## ScInSnSe4 in R3m, rhombohedral
vdW-DF3-opt2 results
volume: 25.4 Å³ per atom

## Sc2O3 in R3m, rhombohedral
AM05 results
remark: doubtful: it includes the strain energy of another functional's geometry
energy relative to the C2/m structure: 64.56 meV/atom

## Pd2SnSe3 in P-3m1, trigonal
DFT (r2SCAN) results
field gradient Vzz (Sn): -7.18 ×10²¹ V/m²
field gradient's asymmetry (Sn): 0.00
field gradient Vzz (Se): -5.28 ×10²¹ V/m²
field gradient's asymmetry (Se): 0.45

## ZnIn2CrF6 in I4/mmm, tetragonal
r²SCAN+U results
density: 5.20 g/cm³